According to HSE06 hybrid DFT, melilite-type Sr$_2$ZnGe$_2$O$_7$(110) surface (GeO termination above 2 O, from the bulk band edges) has a surface electron affinity of 2.57 eV.
At the DFT (PBEsol) level, monoclinic PbSnSTe(010) surface (P2$_1$/m) (film thickness 4.3 Å) shows a surface electron affinity of 3.50 eV.
According to HSE06 hybrid DFT, monoclinic BiInS$_3$(101) surface (P2$_1$/m) (S termination above S and In, from the bulk band edges) has a surface electron affinity of 4.58 eV.
At the r²SCAN+U level, the (10-1) surface of Y3VO5(OH)3 (P21/m) (ending in Y over O3H2, from the bulk band edges) shows a surface electron affinity of 1.74 eV.
According to r2SCAN meta-GGA, tetragonal Ba$_3$Y$_2$O$_6$(001) surface (I4/mmm) (O termination above Ba, from the bulk band edges) has a surface electron affinity of 1.28 eV.
According to r2SCAN meta-GGA, rhombohedral Sc$_7$BCl$_{12}$(21-31) surface (R3) (Cl termination above ScCl, from the bulk band edges) has a surface electron affinity of 2.83 eV.
According to HSE06 hybrid DFT, triclinic C$_{10}$H$_{10}$N$_8$Ni(110) surface (P-1) (H termination above half a layer of C$_6$H$_4$N$_6$, C, HN, C, H, Ni, H, N, CHN, H, CH, C$_3$HN$_2$, C$_3$HN$_2$, CH, H, CHN, N, H, Ni, H, C, HN, C, H, C$_6$H$_4$N$_6$, H, C and N, from the bulk band edges) has a surface electron affinity of 2.79 eV.
At the HSE06 hybrid DFT level, monoclinic Na$_2$SrMg(PO$_4$)$_2$(102) surface (C2/c) (Na (out of Na$_2$SrMgO$_2$) termination above O, O, O, P, NaSrMgO$_2$ (out of Na$_2$SrMgO$_2$) and P, from the bulk band edges) shows a surface electron affinity of -1.43 eV.
According to HSE06 hybrid DFT, cristobalite-like germanium(IV) selenide(112) surface (I-42d) (1.5 Se (out of 2 Se) termination above Ge, from the bulk band edges) has a surface electron affinity of 4.09 eV.
At the HSE06 hybrid DFT level, tetragonal Sr$_2$MnTeO$_6$(101) surface (I4/m) (half a layer of Mn termination above O, from the bulk band edges) shows a surface electron affinity of 1.39 eV.
At the r²SCAN+rVV10 level, orthorhombic Sb$_4$Se$_3$S$_3$(011) surface (Pmc2$_1$) (S termination above S, from the bulk band edges) shows a surface electron affinity of 4.86 eV.
According to r2SCAN meta-GGA, cubic ZnTa$_2$N$_4$(111) surface (Fd-3m) (half a layer of Ta termination above Zn, from the bulk band edges) has a surface electron affinity of 2.89 eV.
At the r2SCAN meta-GGA level, marcasite-type ruthenium diphosphide(101) surface (Pnnm) (P termination above Ru, from the bulk band edges) shows a surface electron affinity of 4.53 eV.
According to r2SCAN meta-GGA, tetragonal CuBe$_2$GaS$_4$(102) surface (I-42m) (2 S termination above CuBe$_2$GaS$_2$, from the bulk band edges) has a surface electron affinity of 3.18 eV.
At the r²SCAN+rVV10 level, a free-standing 2D crystal of monoclinic CoCrS$_2$Br$_2$ (P2$_1$/m) (2 ML) shows a surface electron affinity of 5.73 eV.
According to HSE06 hybrid DFT, the (111) surface of AlCr5Se8 (F-43m) (ending in half a plane of Cr over Cr and 4 Se, from the bulk band edges) has a surface electron affinity of 4.35 eV.
According to r2SCAN meta-GGA, rhombohedral Sr$_2$Ca(PO$_4$)$_2$(01-15) surface (R-3m) (O termination above 2 O, from the bulk band edges) has a surface electron affinity of 0.54 eV.
At the HSE06 hybrid DFT level, half-Heusler TaRuSb(110) surface (TaRuSb termination above TaRuSb, from the bulk band edges) shows a surface electron affinity of 3.34 eV.
At the LAK level, a free-standing 2D crystal of monoclinic SiSSe (P2$_1$/c) (thickness 1 layer) shows a surface electron affinity of 2.97 eV.
At the r²SCAN+rVV10 level, monoclinic GeBr$_2$F$_{10}$(011) surface (P2$_1$/c) (F (out of 3 F) termination above F, Br, F, F, 2 F (out of 3 F) and BrF, from the bulk band edges) shows a surface electron affinity of 5.09 eV.
At the N12-SX level, a BeAg2SnSe4(100) slab (I-4) (8.8-Å-thick slab) shows a surface electron affinity of 3.48 eV.
According to HSE12, orthorhombic VBiO$_3$(100) surface (Pnma) (film thickness 11.2 Å) (remark: doubtful: this k-mesh is coarse for a metal) has a surface electron affinity of 2.72 eV.
According to HSE06 hybrid DFT, monoclinic Sr$_2$InTaO$_6$(11-1) surface (C2/m) (O termination above InTaO$_2$, from the bulk band edges) has a surface electron affinity of 1.10 eV.
According to r²SCAN+rVV10, orthorhombic CuInTeS(101) surface (I2$_1$2$_1$2$_1$) (S termination above In, from the bulk band edges) has a surface electron affinity of 5.07 eV.